Computed values

Compound & Symmetry & Method & Remark & Magnetic moment [μB per formula unit] \\
\hline
SrScO$_2$ & #166 & DFT (r2SCAN) & - & 0.00 \\
Sr$_2$Mn$_2$SnO$_8$ & #12 & r²SCAN+U & - & 0.00 \\
La3Pd6Ga2 & Im-3m & DFT (r2SCAN) & the magnetic order is undecided & 0.00 \\
GaTiN & P4/nmm & DFT (r2SCAN) & - & 0.00 \\